compound  space group  system  method  result
Y3SnN  Pm-3m  -  r²SCAN  minimum principal-axis plasma energy ħω_p,min 4.18 eV; principal plasma energy ratio ħω_p,mid/ħω_p,max 1; solar absorptivity of a planar surface 52 %; visible light transmittance of a film 200 nm thick 0.00 %; −ε′/ε″ (555 nm) 0.00; reflectance at 555 nm 25 %
Cu7S3Cl4  I-4m2  -  r²SCAN  minimum principal-axis plasma energy ħω_p,min 1.06 eV; principal plasma energy ratio ħω_p,mid/ħω_p,max 1; solar absorptivity of a planar surface 65 %; −ε′/ε″ (555 nm) 0.00; reflectance at 555 nm 13 %
CaSc2Se3  P-3m1  -  r²SCAN  minimum principal-axis plasma energy ħω_p,min 1.11 eV; principal plasma energy ratio ħω_p,mid/ħω_p,max 1; solar absorptivity of a planar surface 52 %; visible light transmittance of a film 10 nm thick 85 %; −ε′/ε″ (633 nm) 1.01; reflectance at 633 nm 44 %
La2Nd2O5  C2/m  -  r²SCAN  minimum principal-axis plasma energy ħω_p,min 0.96 eV; principal plasma energy ratio ħω_p,mid/ħω_p,max 0.90; solar absorptivity of a planar surface 61 %; visible light transmittance of a film 10 nm thick 79 %; −ε′/ε″ (633 nm) 0.00; reflectance at 633 nm 30 %
Y6SbS6  R-3  -  r²SCAN  minimum principal-axis plasma energy ħω_p,min 3.59 eV; principal plasma energy ratio ħω_p,mid/ħω_p,max 1; solar absorptivity of a planar surface 57 %; visible light transmittance of a film 200 nm thick 19 %; −ε′/ε″ (555 nm) 0.00; reflectance at 555 nm 10 %
YCuAsO  P4/nmm  wavelength: 1064, thickness: 10  r²SCAN  minimum principal-axis plasma energy ħω_p,min 1.48 eV; principal plasma energy ratio ħω_p,mid/ħω_p,max 1; spectral width of the transparent region above the lowest plasmon frequency 0.42 eV; reflectance at 1064 nm 63 %; −ε′/ε″ (1064 nm) 1.90; color coordinate L* 52
Ca4LaO5  I4/m  -  r²SCAN  minimum principal-axis plasma energy ħω_p,min 3.32 eV; principal plasma energy ratio ħω_p,mid/ħω_p,max 0.90; solar absorptivity of a planar surface 54 %; visible light transmittance of a film 10 nm thick 95 %; −ε′/ε″ (633 nm) 0.00; reflectance at 633 nm 3 %
Li4Bi3  Pmmm  -  r²SCAN  minimum principal-axis plasma energy ħω_p,min 1.78 eV; principal plasma energy ratio ħω_p,mid/ħω_p,max 0.63; solar absorptivity of a planar surface 26 %; −ε′/ε″ (633 nm) 1.22; reflectance at 633 nm 70 %
LuCuAsO  P4/nmm  -  r²SCAN  minimum principal-axis plasma energy ħω_p,min 2.05 eV; principal plasma energy ratio ħω_p,mid/ħω_p,max 1; solar absorptivity of a planar surface 57 %; −ε′/ε″ (555 nm) 0.00; reflectance at 555 nm 16 %